Calculated properties

tetragonal In<sub>2</sub>CuPSe<sub>2</sub> (I-4m2, #119), P = 4 GPa
functional: DFT-r2SCAN
lattice constant a: 4.078 Å
lattice constant c: 17.06 Å
density: 5.644 g/cm³
mean distance to the nearest neighbour: 2.442 Å
shortest distance from P to its first shell of neighbours: 2.505 Å
longest distance from P to its first shell of neighbours: 2.505 Å

BaSrMgSb2 (Cmc21)
functional: r²SCAN+rVV10
volume: 35.4 Å³/atom

monoclinic Nb<sub>2</sub>Ca<sub>4</sub>O<sub>9</sub> (P2<sub>1</sub>/c, #14)
functional: DFT-HSE06
theoretical band gap: 4.61 eV

orthorhombic Ga<sub>2</sub>BaB<sub>2</sub>O<sub>7</sub> (Cmcm, #63), -4.5% equibiaxial strain in (001)
functional: DFT-PBEsol
energy relative to the unstrained cell: 36.55 meV/atom
mean in-plane stress, positive in tension: -10.71 GPa

monoclinic AlGa<sub>3</sub>N<sub>4</sub> (Cm, #8), O at the N position (ON), Wyckoff position 2a (0.44, 0, 0.77)
functional: r²SCAN with HSE06 band edges
remark: further charges may be stable
transition level above valence band (+1/0): 3.69 eV
transition level below conduction band (+1/0): 0.04 eV

rhombohedral GaBi<sub>2</sub>CaO<sub>6</sub> (R3, #146)
functional: DFT-r2SCAN
electrons per atom (filled shells, Bi 6s): 1.6
band centre from the valence band top (filled shells, Bi 6s): -8.80 eV
electrons per atom (filled shells, Bi 6p): 1.3
band centre from the valence band top (filled shells, Bi 6p): -4.08 eV
electrons per atom (filled shells, Ga 4s): 0.5
band centre from the valence band top (filled shells, Ga 4s): -6.00 eV

Sm2EuBeO5 (P21/c)
functional: DFT-r2SCAN
remark: 4f levels left out
energy above hull: 0.0 meV/atom
density: 8.16 g/cm³
net moment without the 4f moments of Sm: 7 μB per formula unit

monoclinic Y<sub>4</sub>GeTe<sub>4</sub> (C2/m, #12), 300 K
functional: r²SCAN+rVV10
median free path (heat carriers): 46 nm
median speed (heat carriers): 1.9 km/s
median lifetime (heat carriers): 22 ps

LaSiO3F (P-62c)
functional: DFT-r2SCAN
density: 4.93 g/cm³
energy above competing phases: -5 meV/atom
cohesive energy: 6.64 eV/atom

triclinic C<sub>30</sub>H<sub>24</sub>O<sub>4</sub>P<sub>2</sub> (P-1, #2)
functional: r²SCAN+rVV10 shifted to the HSE06 gap
refractive index at long wavelengths: 1.77
electronic permittivity: 3.15
refractive index at 589 nm: 1.82
birefringence at long wavelengths: 0.090
birefringence at 589 nm: 0.100
Abbe number: 24

Sc2TaNbC4 (P2/m)
functional: DFT-r2SCAN
bulk modulus: 239 GPa

RbMgBi (P4/nmm)
functional: r²SCAN+rVV10
electron density of states mass: 0.10 m_e
effective density of conduction states at 300 K: 7.9e+17 per cm³
distance to the next conduction band: 0.43 eV
hole mass: 0.53 m_e
hole density of states mass: 1.9 m_e
effective density of valence states at 300 K: 6.5e+19 per cm³

W5Ir6Pt (Immm)
functional: DFT-r2SCAN
states at the Fermi level: 0.48 per eV per atom

orthorhombic RbDyS<sub>2</sub>O<sub>8</sub> (Pnna, #52)
functional: DFT-r2SCAN
rms displacement at 298 K (S, a): 0.080 Å
rms displacement at 298 K (S, b): 0.096 Å
rms displacement at 298 K (S, c): 0.075 Å
rms displacement at 298 K (O, a): 0.103 Å
rms displacement at 298 K (O, b): 0.113 Å
rms displacement at 298 K (O, c): 0.098 Å

monoclinic CuNaBa<sub>4</sub>O<sub>6</sub> (C2/m, #12)
functional: rev-vdW-DF2
remark: doubtful: it includes the strain energy of another functional's geometry
energy of formation: -2.27 eV/atom

monoclinic C<sub>10</sub>H<sub>16</sub>Cl<sub>2</sub>N<sub>4</sub> (C2/c, #15)
functional: r²SCAN+rVV10
bulk over shear modulus: 2.49
longitudinal sound speed: 3.98 km/s
transverse sound speed: 2.04 km/s
mean sound speed: 2.28 km/s
Debye temperature: 321 K
minimum lattice thermal conductivity: 1.0 W/(m K)